Computed values

When AcFePH in P4/nmm is calculated with r2SCAN, the EFG tensor eigenvalue V_zz for Ac is -6.79 ×10²¹ V/m², the quadrupole asymmetry parameter for actinium is 0.00, the EFG tensor eigenvalue V_zz for Fe is -1.76 ×10²¹ V/m², the quadrupole asymmetry parameter for iron is 0.00, the EFG tensor eigenvalue V_zz for P is 0.94 ×10²¹ V/m² and the quadrupole asymmetry parameter for phosphorus is 0.00.